First-principles data

a fit to the RPA's screening (on r2SCAN's bands) predicts that K2SO3 in P-3m1, no. 164 has an inverse range of the screening of 1.37 Å⁻¹.